r2SCAN meta-GGA gives CaInN (space group P4/nmm) an enthalpy of formation of -0.68 eV atom⁻¹.
r2SCAN meta-GGA gives SrZr<sub>3</sub>O<sub>4</sub>F<sub>6</sub> (space group Fm-3m) an enthalpy of formation of -4.00 eV atom⁻¹.
r²SCAN+rVV10 predicts that orthorhombic potassium perchlorate has an enthalpy of formation of -0.80 eV atom⁻¹. Measurements on it find a formation enthalpy of -103.7 kcal/mol, or -0.7495 eV/atom (298.15 K).
r2SCAN meta-GGA predicts that CsCeF5 (space group P21/c) has an enthalpy of formation of -3.79 eV atom⁻¹.
r2SCAN meta-GGA gives CeRhIn (space group P-62m) an enthalpy of formation of -0.78 eV atom⁻¹.
r2SCAN meta-GGA gives CrZrTi2S6 (space group R3) an enthalpy of formation of -1.48 eV atom⁻¹.
r2SCAN meta-GGA predicts that Sn<sub>2</sub>Si<sub>2</sub>CGe<sub>3</sub> (space group Cmm2) has an enthalpy of formation of 0.33 eV atom⁻¹.
GAM gives Sr<sub>2</sub>OsGa (space group R3m) an enthalpy of formation of 0.30 eV atom⁻¹.